{"formula": "C20H14N2O2", "sg": "P-1", "xc": "r2SCAN+rVV10", "energy above hull [meV/atom]": 206, "cohesive energy [eV/atom]": 5.40, "density [g/cm³]": 1.49}
{"formula": "inverse spinel NiAl2O4", "sg": "P4_122", "xc": "r2SCAN+U", "vibrational free energy (50 K) [meV/atom]": 85, "vibrational free energy (100 K) [meV/atom]": 84, "vibrational free energy (200 K) [meV/atom]": 80, "vibrational free energy (298 K) [meV/atom]": 70, "vibrational free energy (600 K) [meV/atom]": 8, "vibrational free energy (1000 K) [meV/atom]": -128}
{"formula": "Cs3NpS4", "sg": "Cmmm", "xc": "r2SCAN+rVV10", "mean electron mass [electron masses]": 5.00}
{"formula": "BaTiV2O8", "sg": "C2/m", "xc": "PBEsol", "remark": "without LO-TO splitting", "top optical phonon [cm⁻¹]": 952}
{"formula": "HgBeS2", "sg": "R3m", "xc": "r2SCAN", "energy of formation [eV per atom]": -0.56}
{"formula": "FrRbTl2Cl8", "sg": "I-4", "xc": "r2SCAN+rVV10", "energy above hull [meV/atom]": 42, "density [g/cm³]": 4.05, "formation energy with spin-orbit coupling [eV/atom]": -1.406}
{"formula": "Cu2PdGeS4", "sg": "I-42m", "xc": "r2SCAN", "colour CIELAB (L*)": 52, "colour CIELAB (a*)": -5, "colour CIELAB (b*)": 0.00, "colour CIELAB (C*)": 5}
{"formula": "TlLi2BiCl6", "sg": "R-3", "case": "0.5 GPa", "xc": "HSE06", "computed smallest direct gap [eV]": 4.207, "hole mass (harmonic mean over directions) [m_e]": 0.763}
{"formula": "Rb2PbMgCl6", "sg": "Fm-3m", "xc": "r2SCAN+rVV10", "electron density of states mass [m_e]": 1.3, "effective density of conduction states at 300 K [per cm³]": 3.8e+19, "distance to the next conduction band [eV]": 1.06, "hole mass [m_e]": 1.7, "hole density of states mass [m_e]": 7.7, "effective density of valence states at 300 K [per cm³]": 5.3e+20}
{"formula": "SrPbZn2O2S2", "sg": "P3m1", "xc": "r2SCAN shifted to the HSE06 gap", "refractive index at 589 nm (across c)": 2.46, "refractive index at 589 nm (along c)": 2.33}
{"formula": "12H polytype of CdI2", "sg": "P-3m1", "case": "2D form, layer number N = 1", "xc": "r2SCAN+D3(BJ)", "cleavage energy [J/m²]": 0.19}
{"formula": "cubic CaHfF6", "xc": "r2SCAN shifted to the HSE06 gap", "refractive index at long wavelengths": 1.38, "electronic permittivity": 1.89, "refractive index at 589 nm": 1.38, "Abbe number": 88, "onset of direct absorption at 1 per μm [eV]": 9.93, "computed onset above band gap [eV]": 0.41}
{"formula": "Hf3TaAs", "sg": "Pm-3m", "xc": "PBEsol", "lowest optical phonon at the zone centre (negative if imaginary) [cm⁻¹]": -74.80}
{"formula": "Ba2PdH4(20-1) surface", "sg": "P2_1/m", "xc": "r2SCAN+rVV10", "surface ionization energy [eV]": 2.55}
{"formula": "Sr2MgRuSi2", "sg": "P4/nmm", "xc": "r2SCAN", "energy of formation [eV per atom]": -0.54}
{"formula": "D024 ZrPt3", "case": "free holes", "xc": "r2SCAN + SOC", "remark": "The undoped crystal's own electrons and holes change the coefficient by 10 μV/K or more up to 10²⁰ per cm³ at 300 K, up to 10²¹ at 600 K and up to 10²¹ at 900 K, and the second set's often at heavier doping and lower temperature too. Those values, of which some even have their sign reversed, hang on the overlap, and on giving electrons and holes the same relaxation time. HSE06 gives these bands no gap", "Seebeck coefficient at 900 K (doping 1e+18 per cm³) [μV/K]": 1, "Seebeck coefficient at 900 K (doping 1e+19 per cm³) [μV/K]": 1, "Seebeck coefficient at 900 K (doping 1e+20 per cm³) [μV/K]": 3, "Seebeck coefficient at 900 K (doping 1e+21 per cm³) [μV/K]": 25}